r2SCAN run on orthorhombic Zr2CoCu in Amm2, No. 38 finished: plasma frequency = 2.61 eV, rms Fermi velocity = 2.80 ×10⁵ m/s, resistivity times mean free path = 21.8 ×10⁻¹⁶ Ω m², lowest plasma frequency = 2.35 eV, highest plasma frequency = 2.76 eV, resistivity times mean free path along best axis = 19.9 ×10⁻¹⁶ Ω m²
Boltzmann equation in the hybrid HSE06 run on tetragonal MoO(SO4) in P4/n, No. 85, temperature: 300 finished: mean lattice thermal conductivity at 300 K by the Boltzmann equation in HSE06 = 5.71 W/(m K), lattice thermal conductivity in HSE06 at 300 K in the worst direction = 3.27 W/(m K), ratio of the lattice thermal conductivity in HSE06 at 300 K in the best direction to that in the worst = 2.1, mean width of the phonons, as a share of their frequency, in HSE06 at 300 K = 2.0 %, share of the lattice thermal conductivity that is tunnelling between modes at 300 K by the Boltzmann equation in HSE06 = 4.27 %
r2SCAN run on TaNiIr in P63/mmc finished: states at the Fermi level = 0.21 per eV per atom
HSE06 run on LiNbO3-type ZnTiO3 in R3c, No. 161, +3.6% uniaxial strain along [0001] finished: mean transverse strain = -0.773 %
r2SCAN with HSE06 band edges run on weberite-type Y3TaO7 in C222_1, No. 20, F atom occupying an O lattice site, site 8c at 0.18 0.37 0.54 finished: unpaired electrons (charge +1) = 0.00, unpaired electrons (charge 0) = 1, unpaired electrons (charge -1) = 0.00
HSE06 run on Ti4Se3Te5 in Cm, on the lattice of Mo4Se3Te5 finished: calculated band gap = 0.00 eV
r2SCAN run on cubic Ti3MoN4 in Pm-3m, No. 221 finished: shear modulus = 167 GPa, Young's modulus = 425 GPa
HSE06+D3 run on triclinic C2H7N3O2 in P-1, No. 2, at 4 GPa finished: calculated band gap = 4.97 eV